Q: What does r²SCAN give for CrCo$_2$Ni$_5$ [Pbam]?
A: The energy above hull is 92 meV/atom, the cohesive energy is 4.45 eV/atom, the states at Fermi level is 1.10 per eV per atom, the unenhanced Sommerfeld coefficient is 20.72 mJ/(mol K²) and the density is 8.82 g/cm³.

Task: estimate the r²SCAN result for Ti6Co16Si7 [Fm-3m].
Answer: energy above hull 69 meV/atom, cohesive energy 5.24 eV/atom, states at Fermi level 0.51 per eV per atom, unenhanced Sommerfeld coefficient 35.1 mJ/(mol K²) and density 6.97 g/cm³

Q: What does r2SCAN+rVV10 give for Sb(SeO$_3$)$_2$ [R3]?
A: The energy above hull is 127 meV/atom, the cohesive energy is 3.71 eV/atom, the states at Fermi level is 0.24 per eV per atom, the unenhanced Sommerfeld coefficient is 4.95 mJ/(mol K²), the density is 4.65 g/cm³ and the formation energy with spin-orbit coupling is -0.892 eV/atom.

Task: estimate the r²SCAN result for FePt$_3$O$_8$ [P6$_3$mc].
Answer: energy above hull 94 meV/atom, cohesive energy 4.43 eV/atom, states at Fermi level 0.18 per eV per atom, unenhanced Sommerfeld coefficient 5.2 mJ/(mol K²), density 9.09 g/cm³ and formation energy with spin-orbit coupling -0.753 eV/atom

Q: What does r²SCAN give for YNi$_2$Ga$_3$ [P6/mmm]?
A: The energy above hull is 110 meV/atom, the cohesive energy is 4.16 eV/atom, the states at Fermi level is 0.57 per eV per atom, the unenhanced Sommerfeld coefficient is 7.98 mJ/(mol K²) and the density is 7.32 g/cm³.

Task: estimate the r²SCAN result for VRh$_2$ [Pnma].
Answer: energy above hull 8 meV/atom, cohesive energy 5.61 eV/atom, states at Fermi level 0.80 per eV per atom, unenhanced Sommerfeld coefficient 5.61 mJ/(mol K²) and density 10.44 g/cm³

Task: estimate the r2SCAN+rVV10 result for K$_6$PtAs$_2$ [R$\bar{3}$m].
Answer: energy above hull 23 meV/atom, cohesive energy 2.41 eV/atom, states at Fermi level 0.04 per eV per atom, unenhanced Sommerfeld coefficient 0.81 mJ/(mol K²), density 3.46 g/cm³ and formation energy with spin-orbit coupling -0.423 eV/atom

Q: What does r²SCAN give for Y$_2$Pt$_3$Si$_2$ [Pbam]?
A: The energy above hull is 0.0 meV/atom, the cohesive energy is 6.24 eV/atom, the states at Fermi level is 0.23 per eV per atom, the unenhanced Sommerfeld coefficient is 3.78 mJ/(mol K²), the density is 11 g/cm³ and the formation energy with spin-orbit coupling is -1.278 eV/atom.

Task: estimate the r²SCAN result for Ta3VGa2C2 [P3m1].
Answer: energy above hull 16 meV/atom, cohesive energy 6.75 eV/atom, states at Fermi level 0.38 per eV per atom, unenhanced Sommerfeld coefficient 7.20 mJ/(mol K²), density 11.54 g/cm³ and formation energy with spin-orbit coupling -0.567 eV/atom

Q: What does r²SCAN give for La$_2$YCu$_2$ [P4/mbm]?
A: The energy above hull is 78 meV/atom, the cohesive energy is 4.04 eV/atom, the states at Fermi level is 0.98 per eV per atom, the unenhanced Sommerfeld coefficient is 11.60 mJ/(mol K²) and the density is 6.29 g/cm³.

Q: What does r²SCAN give for SrAgAuZn [R3m]?
A: The energy above hull is 47 meV/atom, the cohesive energy is 2.82 eV/atom, the states at Fermi level is 0.39 per eV per atom, the unenhanced Sommerfeld coefficient is 3.72 mJ/(mol K²), the density is 8.00 g/cm³ and the formation energy with spin-orbit coupling is -0.435 eV/atom.

Q: What does r²SCAN give for Fe$_{15}$ZnAl$_4$ [P4/mmm]?
A: The energy above hull is 19 meV/atom, the cohesive energy is 4.43 eV/atom, the states at Fermi level is 0.42 per eV per atom, the unenhanced Sommerfeld coefficient is 19.8 mJ/(mol K²) and the density is 6.95 g/cm³.

Q: What does r²SCAN give for ErPtGa [Pnma] (remark: 4f levels left out)?
A: The energy above hull is 0.0 meV/atom, the states at Fermi level is 0.46 per eV per atom, the unenhanced Sommerfeld coefficient is 3.27 mJ/(mol K²), the density is 12.64 g/cm³ and the formation energy with spin-orbit coupling is -1.218 eV/atom.

Q: What does r2SCAN+U give for CaYMn$_2$O$_6$ [Pmn2$_1$]?
A: The energy above hull is 0.0 meV/atom, the states at Fermi level is 0.14 per eV per atom, the unenhanced Sommerfeld coefficient is 3.4 mJ/(mol K²) and the density is 5.15 g/cm³.

Task: estimate the r²SCAN result for Mg5Pt6Au [Immm].
Answer: energy above hull 10 meV/atom, cohesive energy 4.63 eV/atom, states at Fermi level 0.26 per eV per atom, unenhanced Sommerfeld coefficient 7.4 mJ/(mol K²), density 13.21 g/cm³ and formation energy with spin-orbit coupling -0.756 eV/atom

Task: estimate the r²SCAN result for Ho$_2$Ni$_{12}$P$_7$ [P$\bar{6}$].
Answer: energy above hull 0.0 meV/atom, states at Fermi level 0.47 per eV per atom, unenhanced Sommerfeld coefficient 23.3 mJ/(mol K²) and density 8.16 g/cm³

Q: What does r²SCAN give for La$_2$YbPdPt$_2$Sn$_3$ [Amm2]?
A: The energy above hull is 5 meV/atom, the cohesive energy is 4.98 eV/atom, the states at Fermi level is 0.69 per eV per atom, the unenhanced Sommerfeld coefficient is 14.58 mJ/(mol K²), the density is 10.37 g/cm³ and the formation energy with spin-orbit coupling is -1.062 eV/atom.

Task: estimate the r²SCAN result for MoIr3 [P63/mmc].
Answer: energy above hull 0.0 meV/atom, cohesive energy 7.11 eV/atom, states at Fermi level 0.53 per eV per atom, unenhanced Sommerfeld coefficient 5.04 mJ/(mol K²), density 19.42 g/cm³ and formation energy with spin-orbit coupling -0.353 eV/atom

Q: What does r²SCAN give for La$_2$Ge$_3$Si [Fmmm]?
A: The energy above hull is 62 meV/atom, the cohesive energy is 4.72 eV/atom, the states at Fermi level is 0.53 per eV per atom, the unenhanced Sommerfeld coefficient is 7.50 mJ/(mol K²) and the density is 6.13 g/cm³.

Q: What does r²SCAN give for MnFe$_2$NiN [P4/mmm]?
A: The energy above hull is 134 meV/atom, the cohesive energy is 4.55 eV/atom, the states at Fermi level is 0.59 per eV per atom, the unenhanced Sommerfeld coefficient is 7.00 mJ/(mol K²) and the density is 7.16 g/cm³.

Q: What does r²SCAN give for Sc$_3$Pd$_2$Al$_4$ [C2/m]?
A: The energy above hull is 69 meV/atom, the cohesive energy is 4.58 eV/atom, the states at Fermi level is 0.42 per eV per atom, the unenhanced Sommerfeld coefficient is 9.00 mJ/(mol K²) and the density is 4.74 g/cm³.

Q: What does r²SCAN give for La3TiAl8 [R3m]?
A: The energy above hull is 102 meV/atom, the cohesive energy is 4.19 eV/atom, the states at Fermi level is 0.49 per eV per atom, the unenhanced Sommerfeld coefficient is 13.9 mJ/(mol K²) and the density is 4.47 g/cm³.

Task: estimate the r2SCAN+U result for La2CuRhO6 [P-1].
Answer: energy above hull 17 meV/atom, states at Fermi level 0.12 per eV per atom, unenhanced Sommerfeld coefficient 2.9 mJ/(mol K²) and density 7.29 g/cm³

Task: estimate the r²SCAN result for Pd$_5$Te$_6$ [C2/m].
Answer: energy above hull 76 meV/atom, cohesive energy 3.39 eV/atom, states at Fermi level 0.62 per eV per atom, unenhanced Sommerfeld coefficient 16.1 mJ/(mol K²), density 8.23 g/cm³ and formation energy with spin-orbit coupling -0.282 eV/atom